First-principles data

r2SCAN+rVV10 run on MgCuO2 [P4/mmm] finished: unit cell volume (Z = 1) = 39.60 Å³
r2SCAN meta-GGA run on Be2SrN2 [I4/mcm] finished: unit cell volume = 237.0 Å³, number of formula units Z = 4
vdW-DF-C09 run on Bi2Te3-type In2Te3 [R-3m] finished: unit cell volume (hexagonal axes) = 459.7 Å³, number of formula units Z = 3
r2SCAN meta-GGA run on Ba23PbSb8(BO3)8 [P3m1] finished: unit cell volume = 1580 Å³, number of formula units Z = 1
r2SCAN+rVV10 run on C14H21BrO3 [P21] finished: unit cell volume = 613.9 Å³, number of atoms in the cell = 78, volume per atom = 7.870 Å³
PET-MAD-S 1.6 (machine-learned potential) run on Mo2GaLiO8 [P-1] finished: unit cell volume = 310.9 Å³, number of atoms in the cell = 24, volume per atom = 12.95 Å³
PET-OMat-S (machine-learned potential) run on zinc-blende cadmium sulfide [F-43m] finished: unit cell volume (Z = 4) = 209.2 Å³, volume per atom = 26.15 Å³
r2SCAN meta-GGA run on LaPbSrF7 [Imm2] finished: unit cell volume (20 atoms) = 299.8 Å³
DFT (PBEsol) run on Ga5InP3As3 [P3m1] finished: unit cell volume (12 atoms) = 266.3 Å³
DFT (PBEsol) run on rosiaite-type lead metaantimonate finished: unit cell volume = 131.3 Å³, number of atoms in the cell = 9, volume per atom = 14.59 Å³
vdW-DF-cx run on TlCsO2 [P63/mmc] finished: unit cell volume = 144.2 Å³, number of formula units Z = 2, volume per atom = 18.03 Å³
HSE12 run on MnCuAs [P4/nmm] (remark: not the ground state; doubtful: it relaxed to a cell whose proportions differ from the given one's by over 8%) finished: unit cell volume (6 atoms) = 98.11 Å³
rSCAN run on AuSnBi [F-43m] finished: unit cell volume (12 atoms) = 328.5 Å³
GFN1-xTB (tight binding) run on CSi4 [Imma] finished: unit cell volume = 341.8 Å³, number of formula units Z = 4
DFT (PBEsol) run on Ca2SeS [P4/mmm] finished: unit cell volume = 95.61 Å³, number of formula units Z = 1
r2SCAN meta-GGA run on CuCa2SrSi2O8 [P-3m1] finished: unit cell volume (14 atoms) = 168.4 Å³
DFT (PBEsol) run on NiCoFe4Mn2 [P4mm] finished: unit cell volume (Z = 1) = 87.74 Å³
r2SCAN meta-GGA run on La2(CN2)3 [C2/c] finished: unit cell volume = 599.7 Å³, number of formula units Z = 4
DFT (PBE) run on NbSnBa2O6 [P4/mmm] finished: unit cell volume (10 atoms) = 152.9 Å³
SevenNet-l3i5 (machine-learned potential) run on InScNa2I4Br2 [P-1] finished: unit cell volume = 389.8 Å³, number of formula units Z = 1
DFT (PBEsol) run on Ti4B2SnPb [P2/m] finished: unit cell volume (Z = 1) = 127.8 Å³
r2SCAN meta-GGA run on Al16Ir19Si26 [I4/mmm] finished: unit cell volume (Z = 2) = 1837 Å³
MACE-MPA-0 (machine-learned potential) run on Al3PdAg2 [P3m1] finished: unit cell volume (Z = 1) = 98.81 Å³, volume per atom = 16.47 Å³
r2SCAN+rVV10 run on TaSe5 [Cmcm] finished: unit cell volume = 595.9 Å³, number of atoms in the cell = 24, volume per atom = 24.83 Å³
Stillinger-Weber (force field) run on Zn6S5Se [Pmm2] finished: unit cell volume (Z = 1) = 244.7 Å³
revTPSS run on C14 Ir2Mg finished: unit cell volume (12 atoms) = 192.4 Å³
HSE06 hybrid DFT run on Cd5S2Se3 [R-3m] finished: unit cell volume (hexagonal axes) = 656.3 Å³, number of atoms in the cell = 30, volume per atom = 21.88 Å³
r2SCAN meta-GGA run on Al2Cu3Ta [P63/mmc] finished: unit cell volume = 163.2 Å³, number of atoms in the cell = 12
HSE06 hybrid DFT run on Ba8SnGe7O24 [P1] finished: unit cell volume = 694.8 Å³, number of atoms in the cell = 40
MACE-MPA-0 (machine-learned potential) run on Pb2ScNaO6 [R3] finished: unit cell volume (hexagonal axes, Z = 3) = 416.5 Å³
r2SCAN meta-GGA run on LaMoO5 [P21/c] finished: unit cell volume (28 atoms) = 458.9 Å³, volume per atom = 16.39 Å³
r2SCAN+D3(BJ) run on β-hafnium nitride bromide finished: unit cell volume (hexagonal axes) = 330.0 Å³, number of formula units Z = 6